At the r²SCAN+rVV10 with HSE06 band edges level, Au(111) in contact with V<sub>2</sub>O<sub>5</sub>(001) shows a Schottky barrier height for electrons of 0.54 eV.

According to r²SCAN, rhombohedral Sc<sub>4</sub>CoNi<sub>2</sub>Pt [R-3m] has a N(E<sub>F</sub>) including spin-orbit coupling of 0.45 per eV per atom and an atomisation energy per atom including spin-orbit effects of 5.02 eV per atom.